monoclinic CaCr2Se4 (P2/m) / r2SCAN / 11 component of the elastic stiffness tensor in Voigt notation 124 GPa / 12 component of the elastic stiffness tensor in Voigt notation 29.3 GPa / 13 component of the elastic stiffness tensor in Voigt notation 35.1 GPa / 22 component of the elastic stiffness tensor in Voigt notation 127 GPa / 23 component of the elastic stiffness tensor in Voigt notation 26.9 GPa / 33 component of the elastic stiffness tensor in Voigt notation 77.4 GPa
Ca2MgWO6 (P21/c), Mg on W's site / r²SCAN with HSE06 band edges (remark: further charges may be stable) / acceptor ionization energy (−/0) 1.56 eV / (−/0) defect level below the bottom of the conduction band 3.29 eV / (2−/−) defect level above the top of the valence band 2.06 eV / (2−/−) defect level below the bottom of the conduction band 2.79 eV / (4−/3−) defect level above the top of the valence band 2.98 eV / (4−/3−) defect level below the bottom of the conduction band 1.86 eV
tetragonal BiInS2 (P4/nmm) / HSE06 / theoretical smallest valence-to-conduction band separation at the same k-point 1.08 eV / theoretical band gap in the presence of spin-orbit coupling 0.34 eV / mass density 5.93 g/cc / E_compound − E_competing phases 204 meV/atom
SrCa2Se3 (P-3m1), Pr on Ca's site / r²SCAN+rVV10 with HSE06 band edges / number of unpaired electrons outside 4f shells in charge state +1 0.00 / number of unpaired electrons outside 4f shells in charge state 0 1